PET-OMat-S (machine-learned potential) run on NbCu₂ in Fd3̄m, No. 227 finished: cell volume per atom = 13.9 Å3/atom